2H-WSe2 [P63/mmc]
functional: LDA
enthalpy of formation: -0.61 eV per atom
measured: formation enthalpy -185.3 kJ/mol (298 K)